Computed values

Formula  Symmetry  Functional  Result
monoclinic RbBSe3  P2_1/c, #14  r2SCAN+rVV10  Vzz(Rb) 2.72 ×10²¹ V/m²; Rb-site field-gradient asymmetry parameter 0.65; magnitude of the Rb quadrupole coupling constant 8.78 MHz; maximum rubidium nuclear quadrupole resonance (NQR) frequency 4.69 MHz; Vzz(B) -0.32 ×10²¹ V/m²; B-site field-gradient asymmetry parameter 0.16
cubic Rb2LiMoF6  Fm-3m, #225  r2SCAN+U  Vzz(Rb) 0.00 ×10²¹ V/m²; Vzz(Li) 0.00 ×10²¹ V/m²; Vzz(Mo) 0.00 ×10²¹ V/m²; Vzz(F) 8.00 ×10²¹ V/m²; F-site field-gradient asymmetry parameter 0.00
monoclinic Ir3Te4Se2  C2/m, #12  r²SCAN  Vzz(Se) 12.5 ×10²¹ V/m²; Se-site field-gradient asymmetry parameter 0.49
monoclinic Mg2Au3Ga2  C2/m, #12  r²SCAN  Vzz(Mg) -0.66 ×10²¹ V/m²; Mg-site field-gradient asymmetry parameter 0.07; magnitude of the Mg quadrupole coupling constant 3.18 MHz; maximum magnesium nuclear quadrupole resonance (NQR) frequency 0.953 MHz; Vzz(Ga) -8.91 ×10²¹ V/m²; Ga-site field-gradient asymmetry parameter 1
CrAl3  I4/mmm  r²SCAN  Vzz(Cr) -1.98 ×10²¹ V/m²; Cr-site field-gradient asymmetry parameter 0.00; magnitude of the Cr quadrupole coupling constant 7.17 MHz; maximum chromium nuclear quadrupole resonance (NQR) frequency 3.59 MHz
BaSr2Ni  Cmcm  r2SCAN+rVV10  Vzz(Ba) -3.37 ×10²¹ V/m²; Ba-site field-gradient asymmetry parameter 0.19; magnitude of the Ba quadrupole coupling constant 19.2 MHz; maximum barium nuclear quadrupole resonance (NQR) frequency 9.67 MHz; Vzz(Sr) 1.94 ×10²¹ V/m²; Sr-site field-gradient asymmetry parameter 0.00
orthorhombic RaLaCuTe3  Cmcm, #63  r2SCAN+rVV10  Vzz(Ra) 4.87 ×10²¹ V/m²; Ra-site field-gradient asymmetry parameter 0.98; Vzz(La) -1.71 ×10²¹ V/m²; La-site field-gradient asymmetry parameter 0.80; magnitude of the La quadrupole coupling constant 8.50 MHz; maximum lanthanum nuclear quadrupole resonance (NQR) frequency 1.70 MHz
orthorhombic Ca3Al2P4  Pnnm, #58  r²SCAN  Vzz(Al) -0.77 ×10²¹ V/m²; Al-site field-gradient asymmetry parameter 0.67; magnitude of the Al quadrupole coupling constant 2.74 MHz; maximum aluminum nuclear quadrupole resonance (NQR) frequency 0.765 MHz
monoclinic MgCo2Mn4O12  C2, #5  r2SCAN+U+rVV10  Vzz(Mg) -1.10 ×10²¹ V/m²; Mg-site field-gradient asymmetry parameter 0.36; magnitude of the Mg quadrupole coupling constant 5.29 MHz; maximum magnesium nuclear quadrupole resonance (NQR) frequency 1.55 MHz; Vzz(Co) 3.61 ×10²¹ V/m²; Co-site field-gradient asymmetry parameter 0.76
CaHAsO4·2H2O  Cc  r2SCAN+rVV10  Vzz(Ca) 1.87 ×10²¹ V/m²; Ca-site field-gradient asymmetry parameter 0.80; magnitude of the Ca quadrupole coupling constant 1.84 MHz; maximum calcium nuclear quadrupole resonance (NQR) frequency 0.368 MHz; Vzz(As) 10.0 ×10²¹ V/m²; As-site field-gradient asymmetry parameter 0.57
trigonal Au6GeBi2  P-3m1, #164  r²SCAN  Vzz(Ge) -4.21 ×10²¹ V/m²; Ge-site field-gradient asymmetry parameter 0.00; magnitude of the Ge quadrupole coupling constant 19.9 MHz; maximum germanium nuclear quadrupole resonance (NQR) frequency 3.32 MHz; Vzz(Bi) 5.84 ×10²¹ V/m²; Bi-site field-gradient asymmetry parameter 0.00
trigonal Mn2PdTe6  P-31m, #162  r2SCAN+rVV10  Vzz(Mn) 1.00 ×10²¹ V/m²; Mn-site field-gradient asymmetry parameter 0.00; magnitude of the Mn quadrupole coupling constant 7.94 MHz; maximum manganese nuclear quadrupole resonance (NQR) frequency 2.38 MHz; Vzz(Pd) 0.79 ×10²¹ V/m²; Pd-site field-gradient asymmetry parameter 0.00
orthorhombic LaPtIn4  Cmcm, #63  r²SCAN  Vzz(La) 9.23 ×10²¹ V/m²; La-site field-gradient asymmetry parameter 0.08; magnitude of the La quadrupole coupling constant 46.0 MHz; maximum lanthanum nuclear quadrupole resonance (NQR) frequency 9.84 MHz
trigonal BiGeTeO6  P-31c, #163  r²SCAN  Vzz(Bi) -8.22 ×10²¹ V/m²; Bi-site field-gradient asymmetry parameter 0.00; magnitude of the Bi quadrupole coupling constant 83.8 MHz; maximum bismuth nuclear quadrupole resonance (NQR) frequency 14.0 MHz; Vzz(Ge) 1.39 ×10²¹ V/m²; Ge-site field-gradient asymmetry parameter 0.00
orthorhombic LaGaAl2  Ama2, #40  r²SCAN  Vzz(La) 1.21 ×10²¹ V/m²; La-site field-gradient asymmetry parameter 1; magnitude of the La quadrupole coupling constant 6.03 MHz; maximum lanthanum nuclear quadrupole resonance (NQR) frequency 1.15 MHz; Vzz(Ga) -1.79 ×10²¹ V/m²; Ga-site field-gradient asymmetry parameter 0.64
monoclinic La3Pd4Ag2  C2/m, #12  r²SCAN  Vzz(Ag) 3.44 ×10²¹ V/m²; Ag-site field-gradient asymmetry parameter 0.72
tetragonal Cu2MnSb  P4/mmm, #123  r²SCAN  Vzz(Cu) -1.81 ×10²¹ V/m²; Cu-site field-gradient asymmetry parameter 0.16; magnitude of the Cu quadrupole coupling constant 9.62 MHz; maximum copper nuclear quadrupole resonance (NQR) frequency 4.83 MHz; Vzz(Mn) -2.43 ×10²¹ V/m²; Mn-site field-gradient asymmetry parameter 0.00
rhombohedral K3Li3MgBr8  R-3m, #166  r2SCAN+rVV10  Vzz(K) -1.95 ×10²¹ V/m²; K-site field-gradient asymmetry parameter 0.28; magnitude of the K quadrupole coupling constant 2.84 MHz; maximum potassium nuclear quadrupole resonance (NQR) frequency 1.44 MHz; Vzz(Li) 0.017 ×10²¹ V/m²; Li-site field-gradient asymmetry parameter 0.36
orthorhombic FrCaAlF6  Imma, #74  r²SCAN  Vzz(Fr) -6.55 ×10²¹ V/m²; Fr-site field-gradient asymmetry parameter 0.23; Vzz(Ca) -2.22 ×10²¹ V/m²; Ca-site field-gradient asymmetry parameter 0.99; magnitude of the Ca quadrupole coupling constant 2.19 MHz; maximum calcium nuclear quadrupole resonance (NQR) frequency 0.419 MHz
orthorhombic Ca5Al2Sb6  Pbam, #55  r2SCAN+rVV10  Vzz(Al) 1.45 ×10²¹ V/m²; Al-site field-gradient asymmetry parameter 0.19; magnitude of the Al quadrupole coupling constant 5.15 MHz; maximum aluminum nuclear quadrupole resonance (NQR) frequency 1.53 MHz
trigonal SrMn2Cl6  P-31m, #162  r2SCAN+U+rVV10  Vzz(Sr) -0.75 ×10²¹ V/m²; Sr-site field-gradient asymmetry parameter 0.00; magnitude of the Sr quadrupole coupling constant 5.53 MHz; maximum strontium nuclear quadrupole resonance (NQR) frequency 0.922 MHz; Vzz(Mn) 0.116 ×10²¹ V/m²; Mn-site field-gradient asymmetry parameter 0.00
NiPt2Cu  P4/mmm  r²SCAN  Vzz(Ni) 2.46 ×10²¹ V/m²; Ni-site field-gradient asymmetry parameter 0.00; magnitude of the Ni quadrupole coupling constant 9.62 MHz; maximum nickel nuclear quadrupole resonance (NQR) frequency 4.81 MHz; Vzz(Cu) -0.61 ×10²¹ V/m²; Cu-site field-gradient asymmetry parameter 0.00
trigonal AgNiAuF6  P-31c, #163  r2SCAN+U  Vzz(Ag) -1.17 ×10²¹ V/m²; Ag-site field-gradient asymmetry parameter 0.00; Ni-site field-gradient asymmetry parameter 0.00
trigonal Mn4Ga2CN  P-3m1, #164  r²SCAN  Vzz(N) 1.90 ×10²¹ V/m²; N-site field-gradient asymmetry parameter 0.00; magnitude of the N quadrupole coupling constant 0.940 MHz; maximum nitrogen nuclear quadrupole resonance (NQR) frequency 0.705 MHz
Ca3Cu4Si4  Immm  r²SCAN  Vzz(Cu) -2.34 ×10²¹ V/m²; Cu-site field-gradient asymmetry parameter 0.55; magnitude of the Cu quadrupole coupling constant 12.4 MHz; maximum copper nuclear quadrupole resonance (NQR) frequency 6.52 MHz
tetragonal Zn2PAt  I-42d, #122  r2SCAN+rVV10  Vzz(At) -19.7 ×10²¹ V/m²; At-site field-gradient asymmetry parameter 0.00
Na8CmSi6O18  R-3m  r²SCAN  Vzz(Si) -4.47 ×10²¹ V/m²; Si-site field-gradient asymmetry parameter 0.55
triclinic CaFe4(PO4)4  P-1, #2  r2SCAN+U  Vzz(Ca) 5.38 ×10²¹ V/m²; Ca-site field-gradient asymmetry parameter 0.47; magnitude of the Ca quadrupole coupling constant 5.31 MHz; maximum calcium nuclear quadrupole resonance (NQR) frequency 1.11 MHz
TiSnO3  I4/m  r2SCAN+rVV10  Vzz(Ti) 2.45 ×10²¹ V/m²; Ti-site field-gradient asymmetry parameter 0.05; magnitude of the Ti quadrupole coupling constant 14.6 MHz; maximum titanium nuclear quadrupole resonance (NQR) frequency 3.13 MHz; Vzz(Sn) -25.3 ×10²¹ V/m²; Sn-site field-gradient asymmetry parameter 0.33
monoclinic KTlW2O8  C2/c, #15  r²SCAN  Vzz(W) 20.1 ×10²¹ V/m²; W-site field-gradient asymmetry parameter 0.76
SrIrAlSi2  I-4m2  r²SCAN  Vzz(Sr) -1.41 ×10²¹ V/m²; Sr-site field-gradient asymmetry parameter 0.00; magnitude of the Sr quadrupole coupling constant 10.4 MHz; maximum strontium nuclear quadrupole resonance (NQR) frequency 1.73 MHz; Vzz(Al) -0.46 ×10²¹ V/m²; Al-site field-gradient asymmetry parameter 0.00
orthorhombic BaH2TeO2F4  Pmn2_1, #31  r²SCAN  Vzz(Ba) -6.80 ×10²¹ V/m²; Ba-site field-gradient asymmetry parameter 0.76; magnitude of the Ba quadrupole coupling constant 38.8 MHz; maximum barium nuclear quadrupole resonance (NQR) frequency 21.2 MHz; Vzz(H) 3.60 ×10²¹ V/m²; H-site field-gradient asymmetry parameter 0.10